{"compound": "cubic Fe", "space_group": "Fm-3m", "method": "LAK", "remark": "doubtful", "unit-cell volume (4 atoms) [Å³]": 41.54}
{"compound": "cubic ScAg5", "space_group": "F-43m", "method": "r²SCAN", "unit cell volume (Z = 4) [Å³]": 448.3}
{"compound": "cubic Ag3BiSe4", "space_group": "P-43m", "method": "r²SCAN", "unit-cell volume [Å³]": 226.1, "number of formula units Z": 1}
{"compound": "orthorhombic PdSe2", "space_group": "Pbca", "method": "r²SCAN", "volume of the unit cell [Å³]": 242.5, "number of formula units Z": 4}